{"formula": "Ir2P/diamond(110) metal-semiconductor junction", "xc": "r2SCAN meta-GGA", "interface energy [J/m²]": 3.64}
{"formula": "NiSi on ZnS(001)", "xc": "r2SCAN meta-GGA", "interface energy [J/m²]": 1.54}